First-principles data

CdZnSi2P4 (space group I-4), temperature: 300, mass of: Zn, mass: 9.0 by Boltzmann equation in PET-MAD, on a structure that the potential relaxed and DFT didn't, with Zn's mass set to 9 -> direction-averaged lattice thermal conductivity κ$_{lat}$ at 300 K from the phonon BTE with a machine learning potential and one element's atomic mass altered 16.10 W/mK, lattice thermal conductivity along the most conductive direction at 300 K from the Boltzmann transport equation (machine-learned potential, atomic mass of one element changed) 16.54 W/mK, Boltzmann-transport lattice thermal conductivity κ$_l$ along the poorest-conducting direction at 300 K from a machine-learned force field after mass substitution on one element 15.22 W/mK, ratio of maximum to minimum directional lattice thermal conductivity at 300 K from the Boltzmann transport equation with a machine learning potential and a modified atomic mass for one element 1.09, average κ$_L$ at 300 K without isotope scattering (MLIP, BTE, one element's mass altered) 16.55 W/mK, phonon ⟨Γ/ω⟩ at 300 K (MLIP, BTE, modified mass for one element) 0.59 %